DFT results

| formula | symmetry | method | result | experimental value |
|---|---|---|---|---|
| ordered Zr0.5Ti0.5Ni | R-3m, #166 | r2SCAN meta-GGA | energy above hull 57 meV/atom; cohesive energy 5.29 eV/atom; states at Fermi level 0.59 per eV per atom; unenhanced Sommerfeld coefficient 2.76 mJ/(mol K²); density 6.94 g/cm³ | - |
| Ru2C | Pnnm, #58 | PBEsol+DMFT | electronic heat capacity coefficient γ 8.853 mJ/(mol K²) | - |
| Sr2Fe2OS2F2 | I4/mmm, #139 | r2SCAN meta-GGA | isochoric heat capacity (50 K) 48.6 J/(mol K); isochoric heat capacity (100 K) 119.7 J/(mol K); isochoric heat capacity (200 K) 182.7 J/(mol K); isochoric heat capacity (298 K) 203.4 J/(mol K); isochoric heat capacity (600 K) 218.7 J/(mol K); isochoric heat capacity (1000 K) 222.3 J/(mol K) | - |
| Na9CoGe6O18 | R3c | a learned potential, harmonic, at constant volume, on a structure that the potential relaxed and DFT didn't | harmonic heat capacity at 298 K by a learned potential 646 J/(mol K) | - |
| ZrRuFeAl | F-43m | PBEsol+DMFT | electronic heat capacity coefficient γ 19.764 mJ/(mol K²) | - |
| rock-salt cesium bromide (CsBr) | - | PET-OMAD-S (machine-learned potential) | mean linear thermal expansion coefficient at 300 K 38.90 10⁻⁶/K; mean Grüneisen parameter at 300 K 1.581; heat capacity at constant pressure at 300 K 52.28 J/(mol K); entropy at 298.15 K 117.84 J/(mol K) | CsBr (Pm-3m): linear thermal expansion coefficient 47.2 10⁻⁶/K (single crystal), Grüneisen parameter 1.93 (expansion), heat capacity 52.9 J/(mol K) (298 K), standard entropy 113 J/(mol K) (298 K) |
| Y3Ni7Pd2 | R-3m, #166 | r2SCAN meta-GGA | energy above hull 57 meV/atom; cohesive energy 4.86 eV/atom; states at Fermi level 0.83 per eV per atom; unenhanced Sommerfeld coefficient 23.4 mJ/(mol K²); density 8.23 g/cm³ | - |
| Mg2ZrNi9 | R-3m, #166 | r2SCAN meta-GGA | energy above hull 10 meV/atom; cohesive energy 4.47 eV/atom; states at Fermi level 0.75 per eV per atom; unenhanced Sommerfeld coefficient 21.2 mJ/(mol K²); density 7.33 g/cm³ | - |
| SrInBi | Pnma, #62 | r²SCAN+rVV10 | energy above hull 15 meV/atom; cohesive energy 3.10 eV/atom; states at Fermi level 0.16 per eV per atom; unenhanced Sommerfeld coefficient 1.11 mJ/(mol K²); density 6.57 g/cm³; formation energy with spin-orbit coupling -0.713 eV/atom | - |
| CaMn4Sb12 | Im-3, #204 | r2SCAN meta-GGA | energy above hull 78 meV/atom; cohesive energy 2.85 eV/atom; states at Fermi level 0.42 per eV per atom; unenhanced Sommerfeld coefficient 16.7 mJ/(mol K²); density 6.47 g/cm³; formation energy with spin-orbit coupling -0.168 eV/atom | - |
| LaAuInGa | F-43m | r2SCAN meta-GGA | energy above hull 143 meV/atom; cohesive energy 3.77 eV/atom; states at Fermi level 0.35 per eV per atom; unenhanced Sommerfeld coefficient 3.36 mJ/(mol K²); density 9.31 g/cm³; formation energy with spin-orbit coupling -0.619 eV/atom | - |
| CaAl3 | R-3m, #166 | r2SCAN meta-GGA | energy above hull 8 meV/atom; cohesive energy 3.48 eV/atom; states at Fermi level 0.41 per eV per atom; unenhanced Sommerfeld coefficient 3.92 mJ/(mol K²); density 2.47 g/cm³ | - |
| Hf3Ge2 | P4/mbm, #127 | r2SCAN meta-GGA | energy above hull 0.0 meV/atom; cohesive energy 6.13 eV/atom; states at Fermi level 0.60 per eV per atom; unenhanced Sommerfeld coefficient 7.15 mJ/(mol K²); density 12.06 g/cm³; formation energy with spin-orbit coupling -0.761 eV/atom | - |
| Y4RhBi | P2_1/m, #11 | r2SCAN meta-GGA | energy above hull 63 meV/atom; cohesive energy 4.71 eV/atom; states at Fermi level 0.72 per eV per atom; unenhanced Sommerfeld coefficient 10.20 mJ/(mol K²); density 6.54 g/cm³; formation energy with spin-orbit coupling -0.665 eV/atom | - |
| CrPd9Te2 | P4/mmm, #123 | r2SCAN meta-GGA | energy above hull 75 meV/atom; cohesive energy 3.91 eV/atom; states at Fermi level 0.80 per eV per atom; unenhanced Sommerfeld coefficient 22.7 mJ/(mol K²); density 10.89 g/cm³; formation energy with spin-orbit coupling -0.155 eV/atom | - |
| CoPd2Cu | R-3m | r2SCAN meta-GGA | energy above hull 90 meV/atom; cohesive energy 4.19 eV/atom; states at Fermi level 0.85 per eV per atom; unenhanced Sommerfeld coefficient 8.04 mJ/(mol K²); density 10.47 g/cm³ | - |